First-principles data

* Co-Pd-Fe compound Co2PdFe4 [I4mm], +1.6% (110) biaxial strain: MACE-MPA-0 (machine-learned potential) average volume per atom 12.6 Å^3/atom
* beta-LiAl [Fd-3m], +2.25% biaxial strain in the (110) plane, other dimensions held: rev-vdW-DF2 computed energy band gap 0.00 eV; vs expt.: unstrained LiAl (NaTl type, Fd-3m): band gap = 0 eV (metallic, no gap)